DFT results

IrRh2Ta [No. 123]
functional: TPSS
theoretical E_gap: 0.00 eV

PdPt [No. 194]
functional: r2SCAN
net spin moment: 0.35 μB/atom

Bi2F2LaTe2 [No. 166]
functional: r2SCAN+rVV10
ΔHf: -2.04 eV per atom

BCY [No. 58]
functional: r2SCAN
cell volume per atom: 14.2 Å3/atom